## CaZn2Ga2 (space group I4/mmm)
r²SCAN results
convex hull distance ΔE_hull: 38 meV per atom
energy of cohesion: 2.51 eV atom⁻¹
density of states at the Fermi level: 0.33 per eV per atom
Sommerfeld constant without mass enhancement: 3.85 mJ/(mol K²)
density: 5.48 g/cm3

## MnHf₃Sc₃Sb₂ (space group P6̄2m, no. 189)
r²SCAN results
convex hull distance ΔE_hull: 50 meV per atom
energy of cohesion: 4.94 eV atom⁻¹
density of states at the Fermi level: 0.85 per eV per atom
Sommerfeld constant without mass enhancement: 17.91 mJ/(mol K²)
density: 8.11 g/cm3
formation energy with SOC: -0.550 eV atom⁻¹

## Ga₄YbGe₂ (space group I4cm, no. 108)
r²SCAN results
convex hull distance ΔE_hull: 91 meV per atom
energy of cohesion: 3.24 eV atom⁻¹
density of states at the Fermi level: 0.39 per eV per atom
Sommerfeld constant without mass enhancement: 6.51 mJ/(mol K²)
density: 7.18 g/cm3
formation energy with SOC: -0.218 eV atom⁻¹

## Ni₄Ce₃Si₄ (space group Immm, no. 71)
r²SCAN results
convex hull distance ΔE_hull: 0.0 meV per atom
energy of cohesion: 5.25 eV atom⁻¹
density of states at the Fermi level: 0.91 per eV per atom
Sommerfeld constant without mass enhancement: 23.5 mJ/(mol K²)
density: 6.75 g/cm3

## Y2NiAl4Si2 (space group I4/mmm)
r²SCAN results
convex hull distance ΔE_hull: 0.0 meV per atom
energy of cohesion: 4.72 eV atom⁻¹
density of states at the Fermi level: 0.33 per eV per atom
Sommerfeld constant without mass enhancement: 6.93 mJ/(mol K²)
density: 4.13 g/cm3

## Al₃CrTi₄ (space group P4/mmm, no. 123)
r²SCAN results
convex hull distance ΔE_hull: 71 meV per atom
energy of cohesion: 4.41 eV atom⁻¹
density of states at the Fermi level: 0.62 per eV per atom
Sommerfeld constant without mass enhancement: 11.60 mJ/(mol K²)
density: 4.32 g/cm3

## AlBaSi (space group P6̄m2, no. 187)
r²SCAN results
convex hull distance ΔE_hull: 0.0 meV per atom
energy of cohesion: 3.90 eV atom⁻¹
density of states at the Fermi level: 0.46 per eV per atom
Sommerfeld constant without mass enhancement: 3.24 mJ/(mol K²)
density: 3.82 g/cm3

## Ca2FeIrO6 (space group C2/m)
r2SCAN+U results
convex hull distance ΔE_hull: 25 meV per atom
density of states at the Fermi level: 0.26 per eV per atom
Sommerfeld constant without mass enhancement: 6.1 mJ/(mol K²)
density: 6.14 g/cm3
formation energy with SOC: -2.152 eV atom⁻¹

## Cu₅Pt₆Mn (space group P2/m, no. 10)
r²SCAN results
convex hull distance ΔE_hull: 16 meV per atom
energy of cohesion: 5.00 eV atom⁻¹
density of states at the Fermi level: 0.49 per eV per atom
Sommerfeld constant without mass enhancement: 13.9 mJ/(mol K²)
density: 15.62 g/cm3
formation energy with SOC: -0.254 eV atom⁻¹

## AlGaPt₂Mg₄ (space group P6̄m2, no. 187)
r²SCAN results
convex hull distance ΔE_hull: 0.0 meV per atom
energy of cohesion: 3.81 eV atom⁻¹
density of states at the Fermi level: 0.27 per eV per atom
Sommerfeld constant without mass enhancement: 5.04 mJ/(mol K²)
density: 6.85 g/cm3
formation energy with SOC: -0.725 eV atom⁻¹

## Ag₄CuMg₃ (space group I4/mmm, no. 139)
r²SCAN results
convex hull distance ΔE_hull: 48 meV per atom
energy of cohesion: 2.68 eV atom⁻¹
density of states at the Fermi level: 0.28 per eV per atom
Sommerfeld constant without mass enhancement: 5.20 mJ/(mol K²)
density: 6.95 g/cm3

## AuPd₉Ti₂ (space group P4/mmm, no. 123)
r²SCAN results
convex hull distance ΔE_hull: 0.0 meV per atom
energy of cohesion: 4.64 eV atom⁻¹
density of states at the Fermi level: 0.47 per eV per atom
Sommerfeld constant without mass enhancement: 13.3 mJ/(mol K²)
density: 11.5 g/cm3
formation energy with SOC: -0.498 eV atom⁻¹